Al2Rh3Sc (space group P-3m1, No. 164)
functional: DFT-r2SCAN
average net Bader charge per Sc atom: 1.58 e
average net Bader charge per Rh atom: -1.76 e
average net Bader charge per Al atom: 1.85 e

Hf2MnSi2 (space group C2/m, No. 12)
functional: DFT-r2SCAN
average net Bader charge per Hf atom: 1.40 e
average net Bader charge per Mn atom: -0.06 e
average net Bader charge per Si atom: -1.37 e